crystal; space group; theory; result
B20 MnSi; -; DFT-r2SCAN; unit cell volume (8 atoms) 94.56 Å³
InNaO2; R-3m; optB88-vdW; cell volume V (hexagonal axes, Z = 3) 155.1 Å³
Li5Mo7N18Si4; P3m1; DFT-r2SCAN; "unit cell volume 337.6 Å³; number of formula units Z 1"
AgF2; I4/mcm; DFT-HSE06; "unit cell volume (24 atoms) 361.7 Å³; volume per atom 15.07 Å³"